LDA run on Cu3In2Ge (P6/mmm, no. 191) finished: unit cell volume (Z = 1) = 100.2 Å³
N12-SX run on KNa2Au3SbAs (R3m, no. 160) finished: unit-cell volume (hexagonal axes) = 614.3 Å³, number of formula units Z = 3
PET-OMAD-S (machine-learned potential) run on KHSe (Cc, no. 9) finished: cell volume = 402.4 Å³, number of formula units Z = 4
GGA-PBEsol run on B1 LaSe finished: volume of the unit cell = 218.1 Å³, number of formula units Z = 4
WC run on CoNi2 (P-3m1, no. 164) finished: cell volume V = 31.29 Å³, number of atoms in the cell = 3
MACE-MPA-0 (machine-learned potential) run on CuAuSn (I4/mmm, no. 139) finished: unit-cell volume (12 atoms) = 226.5 Å³
r²SCAN run on Hg5SeTe4 (I-4, no. 82) finished: volume of the conventional unit cell = 686.3 Å³, number of formula units Z = 2
HSE run on CuHgBe2InTe5 (C2221, no. 20) finished: conventional cell volume = 1112 Å³, number of formula units Z = 4, volume per atom = 27.80 Å³